Simulation summary

Ga₂YN₃ (Cmcm, #63) / GGA-PBEsol / volume of the conventional unit cell 276.3 Å³ / number of formula units Z 4